Calculated properties

According to r2SCAN, Ti15Li13C135 (Cmmm) has a cell volume (326 atoms) of 3025 Å³.